DFT results

CsCaScBr6 (P312)
functional: r²SCAN+rVV10
energy above the ground-state hull: 45 meV atom⁻¹
crystal binding energy relative to isolated atoms: 3.88 eV per atom
density: 3.29 g/cm^3

monoclinic lithium copper cobalt fluoride (Li2CuCoF6) (#14)
functional: r²SCAN+U
energy above the ground-state hull: 33 meV atom⁻¹
density: 4.06 g/cm^3

monoclinic cesium thallium molybdenum bromide (CsTl2MoBr8) (#10)
functional: r²SCAN+U+rVV10
energy above the ground-state hull: 90 meV atom⁻¹
density: 5.29 g/cm^3
heat of formation with spin-orbit effects included: -0.916 eV per atom

FrK2Ga9 (I-4m2)
functional: r²SCAN
energy above the ground-state hull: 13 meV atom⁻¹
density: 5.17 g/cm^3
heat of formation with spin-orbit effects included: -0.199 eV per atom

KPbVBr6 (P-31c)
functional: r²SCAN+U+rVV10
energy above the ground-state hull: 45 meV atom⁻¹
density: 4.26 g/cm^3
heat of formation with spin-orbit effects included: -1.191 eV per atom

monoclinic Cs2Ca3S4O16 (#14)
functional: r²SCAN
energy above the ground-state hull: 12 meV atom⁻¹
crystal binding energy relative to isolated atoms: 4.88 eV per atom
density: 3.17 g/cm^3

Sr2Sb2S5 (P21/c)
functional: r²SCAN+rVV10
energy above the ground-state hull: 2 meV atom⁻¹
crystal binding energy relative to isolated atoms: 4.07 eV per atom
density: 3.82 g/cm^3
heat of formation with spin-orbit effects included: -1.306 eV per atom

LiGd(CO3)2 (C2/c)
functional: r²SCAN
energy above the ground-state hull: 0.0 meV atom⁻¹
crystal binding energy relative to isolated atoms: 6.08 eV per atom
density: 4.50 g/cm^3